DFT results

ZrNbO4F [P2221], temperature: 300, carriers: electrons, doping: 19; AMSET in r2SCAN with spin-orbit coupling; μn at 300 K from AMSET 10 cm² V⁻¹ s⁻¹; n-type Seebeck coefficient S (10¹⁹ cm⁻³, 300 K, AMSET) -400 μV K⁻¹; peak n-type thermoelectric power factor S²σ at 300 K from AMSET 10.9 μW/(cm K²)